First-principles data

Formula	Space group	Case	Theory	Result
rubidium vanadium chloride Rb3V2Cl9	P63/mmc	-	r²SCAN + spin-orbit coupling	spin magnetization μ₀M 0.13 T
scandium telluride ScTe2	Immm	-	HSE06	calculated energy band gap 0.00 eV
BaScIn	P4/nmm	-	r2SCAN	ΔH_f -0.44 eV atom⁻¹
RaAm2Si2S8	Cc	-	r²SCAN+rVV10	Si–S nearest-neighbor distance 2.11 Å; Am–S nearest-neighbor distance 2.76 Å; Ra–S nearest-neighbor distance 3.12 Å
YNi2Cu4 intermetallic	I4/mmm	(101) surface, 7.6 Å film	MACE-MPA-0 (machine-learned potential)	E_surf 1.50 J/m²
La2Co3Si	R-3m	-	r2SCAN	avg. Bader vol. (La) 19.4 Å^3; avg. Bader vol. (Co) 14.8 Å^3; avg. Bader vol. (Si) 16.4 Å^3
cadmium zinc sulfide Cd3ZnS4	P-43m	-	r2SCAN	lattice dilation term of the bandgap temperature coefficient at 300 K -0.04 meV/K; zero-point lattice expansion (ZPLE) contribution to the band gap ZPR -13 meV; ΔE_g(300 K) from thermal expansion (incl. zero-point) -17 meV
ScZrTiIn intermetallic	P4/nmm	-	r2SCAN	In 5s orbital occupancy per atom 1.2; E_F-referenced center of mass of the occupied In 5s partial DOS -6.18 eV; In 5p orbital occupancy per atom 2.7; E_F-referenced center of mass of the occupied In 5p partial DOS -2.31 eV